## Ba2YPt4Sn3 (space group P-4m2, tetragonal)
r2SCAN results
calculated E_g: 0.00 eV

## Sr4Li3AgTe4F4 (space group I-42m, tetragonal)
TASK results
remark: doubtful
orientationally averaged effective hole mass (harmonic average): 0.692 m_0

## Nd3Ru4Ge13 (space group Pm-3n, cubic)
r2SCAN results
G: 58.9 GPa
Young's modulus E: 151 GPa
ν: 0.28
volumetric mass density: 7.87 g/cm3
bulk modulus −V(∂P/∂V): 117 GPa
universal anisotropy factor A_U: 0.00

## orthorhombic ZnGeN2 (space group Pna21)
PBEsol results
E_form: -0.32 eV atom⁻¹

## hafnium indium carbide MAX phase
r2SCAN results
cell parameter a: 3.313 Å
c: 14.779 Å
expt.: a = 3.3, c = 14.73 Å (MAX phase)

## Ba2Au4In3Bi (space group P-4m2, tetragonal)
r2SCAN results
partial DOS of Ba 5d states at E_F per eV and Ba atom: 0.74
partial DOS of Au 5d states at E_F per eV and Au atom: 0.11
partial DOS of In 5s states at E_F per eV and In atom: 0.079
partial DOS of In 5p states at E_F per eV and In atom: 0.91
partial DOS of Bi 6s states at E_F per eV and Bi atom: 0.099
partial DOS of Bi 6p states at E_F per eV and Bi atom: 0.40

## cadmium metagermanate (CdGeO3) (space group R-3c, rhombohedral)
TASK results
calculated direct band gap: 2.651 eV

## CrSb(10-10)/SrZnF4(101) interface
r2SCAN+rVV10 results
remark: this method failed a lab check: work of separation
work of interfacial separation: 1.02 J m⁻²

## NiAu2F8 (space group P2_1/c, monoclinic), 300 K
r2SCAN+U results
third-order force as a percentage of the second-order force for classical thermal displacements: 17
4ph percentage of the scattering rate of heat-carrying modes: 16
percent of lattice heat conduction due to interband phonon tunneling: 15

## Ta2Nb2CN (space group Pm, monoclinic)
HSE06 results
remark: doubtful: it includes the strain energy of another functional's geometry
E_form: -0.85 eV atom⁻¹

## Hf2AgCu (space group P4mm, tetragonal)
LAK results
volume per atom: 19.0 Å^3/atom

## Ba2HfTiRh2Sb4 (space group C222, orthorhombic)
HISS+SOC results
calculated E_g: 0.00 eV